Computed values

According to r2SCAN, CeNi2P2 (I4/mmm) has a volume of 14.8 Å³/atom.
At the r2SCAN level, C5MgZr4 (#87) shows a volume of 13.0 Å³/atom.